Computed values

We ran r2SCAN on Y2SrSe4 [P2/c] and found that its conventional cell volume is 429.0 Å³ and its number of formula units Z is 2.
When UTlOBr4 [C2/m] is calculated with r2SCAN+rVV10, the conventional cell volume (Z = 2) is 416.9 Å³.
We ran Tersoff (force field) on SiGe [P3m1] and found that its unit cell volume is 127.7 Å³, its number of formula units Z is 3 and its volume per atom is 21.28 Å³.
When GaTl2NaF6 [Fm-3m] is calculated with r2SCAN+rVV10, the unit cell volume (40 atoms) is 580.0 Å³.
We ran r2SCAN on Pd2Co2Ir [P4/n] and found that its cell volume is 267.6 Å³, its number of atoms in the cell is 20 and its volume per atom is 13.38 Å³.
When Hf5Ge4 [Pnma] is calculated with revTPSS, the unit-cell volume (Z = 4) is 654.1 Å³ and the volume per atom is 18.17 Å³.
When B20 PtAl [P213] is calculated with PET-OMat-S (machine-learned potential), the unit cell volume is 118.6 Å³ and the number of formula units Z is 4.
We ran PBEsol on FeCo4 [C2/m] and found that its unit cell volume (10 atoms) is 106.8 Å³.